First-principles data

1. La₅Pd₅Au₂ [No. 12]: r2SCAN meta-GGA mean Bader basin volume V_Bader of La 22.7 Å³, mean Bader basin volume V_Bader of Pd 26.1 Å³, mean Bader basin volume V_Bader of Au 26.1 Å³
2. zirconium dioxide [No. 137]: r2SCAN meta-GGA net magnetic moment μ 0.00 μB/atom
3. C-type RhP₃O₉: r2SCAN + SOC magnitude of the valence-band spin splitting 6 meV, CB spin splitting 0.00 meV
4. ScVO₃ [No. 148]: HSE06 hybrid DFT calculated E_gap 2.96 eV
5. RbAgC₂ [No. 131]: HSE06 hybrid DFT calculated E_gap 3.80 eV
6. SiO₂(100) [I4̄2d] grown on orthorhombic Zn₂SnO₄(010) [spinel (110)]: r2SCAN+rVV10 d_min (film–substrate) 1.61 Å
7. LaBi3Te6 [P21/m]: r2SCAN+rVV10 calculated minimum direct band gap 0.93 eV, calculated SOC-corrected band gap 0.11 eV
8. CaNpTiO₆ [No. 163]: r2SCAN+U 6d orbital population per Np atom (occupied states) 1.6, occupied Np 6d band center relative to the valence band maximum -3.58 eV, 5f orbital population per Np atom (occupied states) 3.5, occupied Np 5f band center relative to the valence band maximum -1.52 eV, 3d orbital population per Ti atom (occupied states) 1.9, occupied Ti 3d band center relative to the valence band maximum -3.11 eV
9. lithium iron(III) phosphate [No. 148]: r2SCAN+U compression modulus 100 GPa
10. Hf2Ni2GaSb [I-42d]: r2SCAN meta-GGA electron effective mass 0.61 m₀
11. La₃Co₇C₂ [No. 166]: r2SCAN meta-GGA calculated E_gap 0.00 eV
12. BaYAuTe₂Se [No. 63]: r2SCAN+rVV10 (remark: has imaginary modes; without LO-TO splitting) highest optical phonon frequency at Γ 171 1/cm
13. molybdenyl nitrate [No. 14]: r2SCAN+rVV10 compression modulus 11 GPa
14. bismuth tungstate [No. 136]: r2SCAN + SOC Seebeck coefficient Sa of the undoped material at 900 K -529 μV K⁻¹, intrinsic Seebeck coefficient along the c axis at 900 K 530 μV K⁻¹
15. Ag₂InBSe₄ [No. 82], temp. 300 K: r2SCAN meta-GGA a-axis lattice thermal conductivity 0.57 W/m·K, lattice thermal conductivity along [010] 0.57 W/m·K, c-axis lattice thermal conductivity 0.44 W/m·K
16. La₂YIn₃Te₆ [No. 12]: r2SCAN meta-GGA r²SCAN bandgap excluding SOC 0.37 eV
17. EuAgBi [No. 194]: r2SCAN+rVV10 Re εr at 633 nm wavelength 20, Im(ε) at 633 nm 18
18. C₂H₆ClN₅O₄ [No. 2]: r2SCAN+rVV10 energy spacing of the two uppermost valence bands 0.14 eV
19. SrCaGe₂O₆ [No. 15]: r2SCAN meta-GGA mh* along [101̄] 1.4 m₀, mh* along b 5.9 m₀, hole eff. mass (26° from ab-plane normal) 9.1 m₀
20. FeCo₂Pt₈ [No. 12]: r2SCAN + SOC magnetization due to electron spin 0.76 T
21. orthorhombic lithium indium selenide: r2SCAN and r2SCAN+rVV10 refractive index na (E ∥ a) 2.310, refractive index for polarisation parallel to the b-axis 2.278, n (E ∥ c) 2.321 [measured: refractive index 2.4331 (single crystal, at 650 nm, middle principal value, as-grown crystal, n_Y), refractive index 2.5178 (single crystal, at 550 nm, middle principal value, as-grown crystal, n_Y)]
22. SrAg2Ga [Pnma]: r2SCAN meta-GGA resistivity–mean free path product along the worst axis 59.4 ×10⁻¹⁶ Ω m²
23. Sc₅In [No. 38]: r2SCAN meta-GGA distance between the nearest scandium and indium atoms 3.16 Å, first-neighbor distance r(Sc–Sc) 3.17 Å
24. ordered Ge₀.₇₅Si₀.₂₅ [No. 122], (110) face, H-capped slab of thickness 15.9 Å: HSE06 hybrid DFT calculated minimum direct band gap 1.429 eV, γ (relative to bulk and molecular H₂) 0.267 J m-2